Simulation summary

- MgZn2O3 (space group Cc, no. 9), electrons: r²SCAN+SOC 600 K Seebeck coefficient when doped to 1e+18 carriers per cubic centimeter -418 μV K⁻¹, 600 K Seebeck coefficient when doped to 1e+19 carriers per cubic centimeter -226 μV K⁻¹, 600 K Seebeck coefficient when doped to 1e+20 carriers per cubic centimeter -79 μV K⁻¹
- TaW7 (space group Im-3m): r²SCAN+rVV10 modulus of elasticity in shear 149 GPa, elastic modulus 385 GPa